With r2SCAN, we obtain for Nb4ZnC2P (P-6m2, no. 187) a bulk modulus B_0 of 187 GPa.